crystal & symmetry & system & method & lattice part of the thermal conductivity parallel to c at 300 K (Boltzmann transport theory, HSE06 hybrid DFT) [W m-1 K-1] \\
\hline
In$_4$AsP$_3$ & No. 121 & temperature: 300 & HSE & 45.32 \\
La10Se9S10 & P-4 & temperature: 300 & HSE & 1.93 \\